First-principles data

Within r2SCAN meta-GGA, K2ZnSiTe4 (C2/c) is found to have a V/N of 35.4 Å3/atom.
Within r2SCAN meta-GGA, BaAg2VSeS3 (No. 1) is found to have an average partial charge on silver by Bader partitioning of 0.36 e, an average partial charge on barium by Bader partitioning of 1.52 e, an average partial charge on vanadium by Bader partitioning of 1.54 e, an average partial charge on selenium by Bader partitioning of -0.88 e and an average partial charge on sulfur by Bader partitioning of -0.97 e.
hcp elemental ruthenium (No. 194) ([1-100] axis strained uniaxially by +2%) was studied in LDA (VWN)+SOC, where its electronic density of states near the Fermi level (within about 0.2 eV) equals 0.816 states/eV per atom and its avg. Fermi velocity vF equals 6.384 10⁵ m/s.
Within r2SCAN meta-GGA, Zn12SbAs7O24 (P1) is found to have a bulk modulus B0 of 33 GPa.
CsV4O8 (cesium vanadium oxide) (No. 8) was studied in r2SCAN meta-GGA, where its calculated smallest direct band-gap energy Eg,dir equals 0.44 eV.
YInO3 (yttrium indate) (No. 33) was studied in DFT (PBEsol), where its polycrystalline shear wave velocity equals 2.980 km/s and its Debye characteristic temperature from elastic data equals 423.6 K.
Within r2SCAN meta-GGA, O3-NaScO2 is found to have a non-SOC r2SCAN band gap of 4.59 eV.
the FePS (010) surface (No. 14) (top layer PS, then 2 Fe) was studied in r2SCAN meta-GGA, where its isotropic surface stress f (tensile positive) equals 0.1 N/m.
Within DFT (PBEsol), Ta3Ni4 (I4/mmm) (+1.6% biaxial strain in the (110) plane) is found to have an electronic density of states near the Fermi level (within about 0.2 eV) of 0.518 states/eV per atom, a strain energy per atom of 8.983 meV/atom and a mean in-plane stress (negative in compression) of 6.437 GPa.
intermetallic MnFe3Al2 (No. 65) was studied in r2SCAN meta-GGA, where its maximum local magnetic moment equals 3.11 μB, its magnetisation μ0M equals 1.57 T, its modulus of the electron spin polarization P(EF) equals 18 % and its E(lowest non-FM order) − E(FM) equals 19 meV per magnetic atom.
A Li_Zn center in defect chalcopyrite zinc selenogallate (No. 82) was studied in r²SCAN with HSE06 band edges (remark: further charges may be stable), where its (0/-) charge transition level above the VBM equals 0.42 eV and its (0/-) charge transition level below the CBM equals 2.10 eV.
Li3Fe5Cr10O24 (lithium iron chromium oxide) (No. 8) was studied in r²SCAN+U, where its V/N equals 10.2 Å3/atom.